Computed values

Formula, Space group, Case, Method, Remark, Result
La6P5, C2/m, "(131) facet, La6P5 termination above La6P5", r2SCAN+rVV10, -, mean of the two principal surface stresses (tension positive) 1.0 N/m
AlIrTcTa, F-43m, -, DFT-r2SCAN, -, distance between the nearest tantalum and iridium atoms 2.68 Å; distance between the nearest tantalum and technetium atoms 2.68 Å; distance between the nearest technetium and aluminum atoms 2.68 Å
Sr2ZnNpS5, Cmc21, -, r2SCAN shifted to the HSE06 gap, -, refractive index na at 589 nm 2.48; b-axis refractive index at 589 nm 2.43; refractive index for 589 nm light polarised parallel to the c-axis 2.35
YAg6Ge2, P4/mmm, -, DFT-r2SCAN, -, yttrium electric field gradient (Vzz) 3.38 ×10²¹ V/m²; (Vxx − Vyy)/Vzz at the Y site 0.00; germanium electric field gradient (Vzz) 5.91 ×10²¹ V/m²; (Vxx − Vyy)/Vzz at the Ge site 0.00; unsigned quadrupole coupling constant (QCC) of Ge 28.0 MHz; highest-frequency Ge NQR line 4.67 MHz
PtMoSi, Pnma, -, DFT-r2SCAN, -, average atomic basin volume of molybdenum from Bader analysis 14.4 Å³; average atomic basin volume of platinum from Bader analysis 19.0 Å³; average atomic basin volume of silicon from Bader analysis 9.9 Å³
W2TlSbO8, P-1, -, DFT-r2SCAN, -, cell volume per atom 15.7 Å^3/atom
C11H13ClN2O, P-1, -, r2SCAN+rVV10, -, per-atom electron population of the occupied C(2p) states 2.8; DOS-weighted average of E − E_VBM over occupied C 2p states -4.76 eV; per-atom electron population of the occupied H(1s) states 0.6; DOS-weighted average of E − E_VBM over occupied H 1s states -5.53 eV; per-atom electron population of the occupied O(2p) states 4.7; DOS-weighted average of E − E_VBM over occupied O 2p states -5.19 eV
Pd2LaGeP, I4mm, -, DFT-r2SCAN, -, reflectivity at 450 nm 43 %; reflectivity at 550 nm 47 %; reflectivity at 633 nm 45 %; reflectivity at 650 nm 44 %
Ba3Zr2VO9, C2/m, -, r2SCAN+U, -, elastic stiffness constant C44 102 GPa; elastic stiffness constant C55 106 GPa; elastic stiffness constant C66 99.3 GPa; elastic stiffness constant C15 12.1 GPa; elastic stiffness constant C25 0.2 GPa; elastic stiffness constant C35 4.9 GPa
MnCaGe, P4/nmm, -, DFT-r2SCAN, -, ΔE to next VB (same spin) 0.00 eV
HgCd2Se2Te, P3m1, "S substitutional on Te, site fraction 1/4", SG4, -, substitution energy E_sub -0.20 eV
NiPtCo2, I4/mmm, -, DFT-HSE06, -, C44 -34.73 GPa; max. atomic spin moment ms 2.302 μ_B
Ta3Nb2Fe7, P-3m1, "double counting: fixed, bands: r2scan, kelvin: 600", r2SCAN+DMFT at 600 K with a fixed double counting, -, "proportion of states on the magnetic ions at the poorer edge of the DMFT band gap, defined as 0 if the gap is absent or set by a broad band 0.00 %"
Ga3ZnPt2, Pmc2_1, -, DFT-r2SCAN, -, cell volume per atom 15.5 Å^3/atom
C7H6Cl2N2S, P-1, -, r2SCAN+rVV10, -, "rate of change of the band gap with pressure -110 meV/GPa; computed derivative of the band gap with respect to ln V 1.23 eV; computed direct band gap deformation potential ∂Eg,dir/∂ln V 0.86 eV; bulk modulus 11.2 GPa"
89HfO2–11ZrO2 glass (mol%), -, -, r2SCAN+rVV10, a learned potential made the glass; this method failed its lab check; its conductivities tend to be low, Allen–Feldman κ at 100 K 0.423 W m-1 K-1; Allen–Feldman κ at 150 K 0.588 W m-1 K-1; Allen–Feldman κ at 200 K 0.714 W m-1 K-1; Allen–Feldman κ at 250 K 0.806 W m-1 K-1; Allen–Feldman κ at 400 K 0.957 W m-1 K-1; Allen–Feldman κ at 500 K 1.00 W m-1 K-1
ThTlInF6, P-6, "+3% biaxial strain in the (0001) plane, other dimensions held", PET-OMat-S (machine-learned potential), -, min. optical phonon freq. at Γ (imag. as negative) -38.64 cm-1
MgPd8Al2, Immm, -, DFT-r2SCAN, -, free-carrier plasma energy without interband screening 4.10 eV; lowest of the three principal unscreened plasma energies 3.70 eV; plasmonic figure of merit −ε′/ε″ at 633 nm 0.29; solar energy absorption of an opaque layer 36 %; visible light transmittance of a 10 nm film 24 %; spectral width of the indefinite-permittivity range 0.00 eV
Cs2GeO2S, C2/m, -, r2SCAN+rVV10, -, unsigned quadrupole coupling constant (QCC) of S 26.0 MHz; highest-frequency S NQR line 13.1 MHz
InSc2S, R-3m, -, DFT-r2SCAN, -, interband part of Im ε(ω) at a photon energy of 3 eV 9.8; interband part of Im ε(ω) at a photon energy of 5 eV 8.3
Cs2TlCrCl6, Fm-3m, -, DFT-HSE06, -, magnitude of the largest Cr magnetic moment within atomic spheres 2.79 μ_B
L12 NiFe3, Pm-3m, -, DFT-r2SCAN, -, largest atomic magnetic moment 2.94 μ_B; saturation magnetic polarisation Js 2.29 T; absolute DOS spin polarization at EF 74 %; min(E_non-FM) − EFM 110 meV per magnetic atom
FeMgO4, Pnc2, -, DFT-HSE06, -, net magnetic moment μ 0.33 μB per atom
Ni3Co3Ir2, Pmm2, 1/1 SL, TM, -, average DOS within approximately ±0.4 eV of the Fermi level 1.103 states/eV per atom; spin polarisation of the electronic states near the Fermi level -43.61 %; max. atomic spin moment ms 1.841 μ_B
CdBiLiF6, P-31c, -, DFT-r2SCAN, -, lithium electric field gradient (Vzz) -0.04 ×10²¹ V/m²; (Vxx − Vyy)/Vzz at the Li site 0.00; unsigned quadrupole coupling constant (QCC) of Li 0.039 MHz; highest-frequency Li NQR line 0.019 MHz; bismuth electric field gradient (Vzz) -3.27 ×10²¹ V/m²; (Vxx − Vyy)/Vzz at the Bi site 0.00
ordered Ge0.5Si0.5O2, P2/c, -, G0W0 with spin-orbit coupling, -, computed bandgap energy 6.48 eV
Nb2O5(100) with a Ni(111) overlayer, -, -, r2SCAN+rVV10, this method failed a lab check: a work of adhesion's change between two substrates, interfacial work of separation 1.21 J m⁻²; work of adhesion Wad (at most 2γ_metal) 1.21 J m⁻²; Young's contact angle 121 degrees
Rb2RhCl2F4, I4/mmm, -, DFT-r2SCAN, -, E_f -2.11 eV/atom
ordered In0.4Al0.6Sb, I-4m2, at 1 GPa, MACE-MPA-0+D3(BJ) (machine-learned potential), -, min. optical phonon freq. at Γ (imag. as negative) 37.23 cm-1
AlGa2InO6, C2/c, -, DFT-PBEsol, doubtful, harmonic mean of the directional hole effective masses 2.114 m0
CsAg2Se2O6, P-1, -, DFT-r2SCAN, -, distance between the nearest selenium and oxygen atoms 1.66 Å; distance between the nearest silver and oxygen atoms 2.25 Å; distance between the nearest cesium and oxygen atoms 2.83 Å
Zn2V6C, P-62m, -, DFT-r2SCAN, -, distance between the nearest vanadium and carbon atoms 2.16 Å; distance between the nearest vanadium and zinc atoms 2.57 Å